First-principles data

- ScV₃O₆ in R3, No. 146: PET-OMat-S (machine-learned potential) unit-cell volume (hexagonal axes) 330.7 Å³, number of formula units Z 3